Computed values

Q: What does PBE give for HfZrC2 (R-3m)?
A: The unit cell volume (hexagonal axes) is 151.9 Å³ and the number of atoms in the cell is 12.

Task: estimate the PBE result for LaSnPb2 (P4/mmm).
Answer: unit cell volume 119.2 Å³, number of atoms in the cell 4 and volume per atom 29.81 Å³

Q: What does r²SCAN+SOC give for Sc3Au2Al4 (C2/m)?
A: The unit cell volume (Z = 2) is 330.5 Å³ and the volume per atom is 18.36 Å³.

Q: What does r2SCAN give for Re2C (P63/mmc)?
A: The unit cell volume (6 atoms) is 69.06 Å³.

Task: estimate the MS0 result for Mg6Tl2N (Fm-3m).
Answer: unit cell volume 690.6 Å³ and number of formula units Z 4

Q: What does SevenNet-l3i5 (machine-learned potential) give for RbAgCl2 (P-3m1)?
A: The unit cell volume (Z = 1) is 115.7 Å³.

Task: estimate the PBEsol result for Y3RuGe2 (Pnma).
Answer: unit cell volume (24 atoms) 533.8 Å³

Q: What does PBEsol give for Ba2PtLiAs2 (Amm2)?
A: The unit cell volume (12 atoms) is 305.0 Å³.

Task: estimate the optB88-vdW result for hexagonal Pd2Ge (P-62m).
Answer: unit cell volume 138.9 Å³ and number of formula units Z 3

Task: estimate the r2SCAN result for Ag2PbGeS4 (Ama2).
Answer: unit cell volume (32 atoms) 729.3 Å³

Task: estimate the r2SCAN result for LiAlO2 (C2/m).
Answer: unit cell volume 312.8 Å³ and number of formula units Z 10

Task: estimate the r2SCAN result for HgZn4S4Te (R3m).
Answer: unit cell volume (hexagonal axes) 675.2 Å³, number of formula units Z 3 and volume per atom 22.51 Å³

Q: What does r2SCAN give for YGe3 (Cmcm)?
A: The unit cell volume is 330.9 Å³ and the number of formula units Z is 4.

Q: What does r2SCAN give for AuGeAs2 (C2/m)?
A: The unit cell volume (Z = 2) is 161.5 Å³.

Q: What does r²SCAN+rVV10 give for Ba(HF2)F (P42/mnm)?
A: The unit cell volume is 270.2 Å³ and the number of formula units Z is 4.

Task: estimate the r²SCAN+rVV10 result for InSbO3 (Pccn).
Answer: unit cell volume 1142 Å³, number of formula units Z 16 and volume per atom 14.28 Å³